Nb6Cr7 (R-3m) / DFT (r2SCAN) / unit cell volume (hexagonal axes): 571.4 Å³ / number of formula units Z: 3 / volume per atom: 14.65 Å³
orthorhombic Cu12Sn3Sb (Pmm2) / DFT (r2SCAN) / unit cell volume: 226.8 Å³ / number of atoms in the cell: 16
trigonal FeCoNi2 (P-3m1) / MEAM (force field) / unit cell volume: 44.98 Å³ / number of formula units Z: 1
tetragonal TiNb4C4 (I4/m) / DFT (r2SCAN) / unit cell volume: 221.0 Å³ / number of atoms in the cell: 18 / volume per atom: 12.28 Å³
monoclinic C2H5Cl (P21/c) / r²SCAN+D3(BJ) / unit cell volume (32 atoms): 325.6 Å³
SrHfO3 (Imma) / MACE-MPA-0 (machine-learned potential) / unit cell volume: 278.8 Å³ / number of formula units Z: 4 / volume per atom: 13.94 Å³
tetragonal Nb4FeNi (P4/mcc) / DFT (r2SCAN) / unit cell volume (12 atoms): 188.8 Å³ / volume per atom: 15.73 Å³
orthorhombic PO2 (Cmce) / r²SCAN+rVV10 / unit cell volume (Z = 8): 276.7 Å³
cubic Li2MgSi (P-43m) / r²SCAN+rVV10 / unit cell volume (16 atoms): 253.9 Å³
triclinic MgZn5S2Se2Te2 (P1) / DFT (PBEsol) / unit cell volume (12 atoms): 282.7 Å³
IrSb3 (Im-3) / hybrid DFT (HSE06) / unit cell volume: 798.1 Å³ / number of formula units Z: 8
tetragonal Ba2Pt3AuSn4 (P-4m2) / DFT (r2SCAN) / unit cell volume: 246.9 Å³ / number of atoms in the cell: 10